Computed values

orthorhombic Ga2GeO4 (Ama2) (calculated at 600 K) was studied in r2SCAN meta-GGA, where its phonon frequency below which 50% of the heat is carried for a grain size of 100 nm equals 53 cm^-1 and its phonon frequency below which 90% of the heat is carried for a grain size of 100 nm equals 174 cm^-1.
Within r2SCAN meta-GGA, monoclinic Ir2Bi5O12 (C2/m) is found to have a bulk/shear modulus ratio of 2.51, a speed of sound (longitudinal) of 4.34 km/s, a vt of 2.22 km/s, a Debye-averaged speed of sound of 2.48 km/s, a Debye characteristic temperature of 303 K and a minimum lattice thermal conductivity of 0.82 W/(m K).
Within r²SCAN+rVV10, rhombohedral Ac2SiI2 (R-3m) (calculated at 600 K) is found to have an upper cut-off frequency enclosing 50% of the integrated spectral thermal conductivity κ(ω) of 33 cm^-1 and an upper cut-off frequency enclosing 90% of the integrated spectral thermal conductivity κ(ω) of 86 cm^-1.
monoclinic V2Gd5O12 (C2) was studied in r²SCAN+U and HSE06 (remark: signs depend on the cell's orientation), where its piezoelectric coefficient e34 equals -0.13 C m⁻² and its piezoelectric coefficient e36 equals 0.06 C m⁻².
Within r²SCAN+rVV10, In4SbS8 (F-43m) is found to have a calculated density of 4.45 g/cc, an energy relative to the most stable decomposition products of 116 meV/atom, a cohesive energy (E_coh) of 3.47 eV/atom and an electronic DOS g(EF) of 0.12 per eV per atom.
Within vdW-DF3-opt2, Al4NAs2P (I-4) is found to have a cell volume per atom of 18.6 Å3/atom.
Within vdW-DF-C09, monoclinic Pb3BaO4 (Pm) is found to have a harmonic average of the effective mass of holes over crystal directions of 0.965 m_0.
Within r2SCAN meta-GGA, orthorhombic ordered In2S2Te0.5Se0.5 (Imm2) is found to have a cell volume per atom of 31.7 Å3/atom.
Hydrogen at an interstitial site in orthorhombic YPS (Pnma) was studied in DD-RSH-CAM, where its ε(+1/0) − Ev equals 0.85 eV and its Ec − ε(+1/0) equals 0.01 eV.
Within r2SCAN meta-GGA, orthorhombic Ru3NiP2 (Pmc2_1) is found to have an intraband plasma frequency of 2.47 eV, a Fermi velocity vF (rms) of 1.95 ×10⁵ m/s, a λ × ρ0 of 16.9 ×10⁻¹⁶ Ω m², a ħω_p,min of 2.15 eV, a highest plasma frequency ωp in any direction of 2.86 eV and a ρ0λ along the best axis of 13.0 ×10⁻¹⁶ Ω m².
hexagonal AlCa3N3 (P6_3/m) was studied in r2SCAN meta-GGA, where its conduction-band effective mass parallel to the ab plane equals 0.25 m_0 and its electron effective mass along c equals 0.37 m_0.
Within r2SCAN meta-GGA, cubic Pd3Ni (Pm-3m) is found to have a calculated density of 11.20 g/cc, an energy relative to the most stable decomposition products of 51 meV/atom, a cohesive energy (E_coh) of 4.21 eV/atom and an electronic DOS g(EF) of 1.29 per eV per atom.
monoclinic SrN2 (C2/c) was studied in HSE06 hybrid DFT, where its lowest zone-center optical phonon frequency (negative if imaginary) equals 107.3 cm^-1.
cubic FeEu2H6 (Fm-3m) ((001) in-plane biaxial strain of +1%, no out-of-plane cell relaxation) was studied in MACE-MPA-0 (machine-learned potential), where its lowest zone-center optical phonon frequency (negative if imaginary) equals 111.6 cm^-1.
Within r²SCAN+rVV10, SiTe2 (Ibam) is found to have a calculated density of 4.54 g/cc. In experiments on SiTe2 (phase not stated), the density is 4.39 g/cm³.
Within MACE-MPA-0 (machine-learned potential), Al3Co4Si4 (I-43m) is found to have a lowest zone-center optical phonon frequency (negative if imaginary) of -105.7 cm^-1.
tetragonal ordered Mg0.5Cd0.5S (P-4m2) was studied in r2SCAN meta-GGA, where its electron band mass equals 0.25 m_0.
orthorhombic In2AgSbTe2 (Cmc2_1) was studied in r²SCAN+SOC (remark: The undoped crystal's own electrons and holes change the coefficient by 10 μV/K or more up to 10¹⁸ per cm³ at 300 K, up to 10¹⁹ at 600 K and up to 10²⁰ at 900 K, and the second set's often at heavier doping and lower temperature too. Those values, of which some even have their sign reversed, hang on the gap, and on giving electrons and holes the same relaxation time. r2SCAN usually makes a gap too narrow. HSE06 gives these bands a gap of 0.35 eV), where its intrinsic thermopower at room temperature equals -166 μV/K, its intrinsic thermopower at 600 K equals -113 μV/K and its intrinsic thermopower at 900 K equals -110 μV/K.
rhombohedral Ag2NiIr2 (R-3m) was studied in optPBE-vdW, where its electronic density of states near the Fermi level (within about 0.2 eV) equals 1.001 states/eV per atom, its spin polarization around the Fermi energy equals -13.52 % and its largest on-site spin moment equals 0.240 μ_B.
hexagonal Be3MgO4 (P6_3mc) was studied in PET-OMAD-S (machine-learned potential), where its K0 equals 178 GPa.
O on F's site in SrMgZnF6 (P-31c) (in the growth that favours it most) was studied in r²SCAN with HSE06 band edges, where its formation energy at the VBM for charge state +1 equals 0.68 eV, its formation energy at the VBM for charge state 0 equals 2.05 eV and its formation energy at the VBM for charge state -1 equals 6.00 eV.
Within r²SCAN+rVV10, Cs2SrYbAs2 (P-4m2) is found to have a centroid of the occupied As 4s PDOS (E_VBM = 0) of -10.26 eV, a number of 4p electrons per arsenic atom in filled states of 4.5 and a centroid of the occupied As 4p PDOS (E_VBM = 0) of -2.21 eV.
P-type carriers in hexagonal Nb3YS6 (P6_3/mcm) was studied in HSE06+SOC, where its maximum power factor divided by relaxation time at room temperature with a Seebeck coefficient magnitude of at least 100 μV/K equals 3.4 ×10¹⁰ W/(m K² s) and its maximum power factor divided by relaxation time at 600 K with a Seebeck coefficient magnitude of at least 100 μV/K equals 15 ×10¹⁰ W/(m K² s).
monoclinic HfRb2Cl2I4 (C2/m) (uniaxial [100] strain of -1%) was studied in HSE06 hybrid DFT, where its calculated bandgap energy equals 3.39 eV.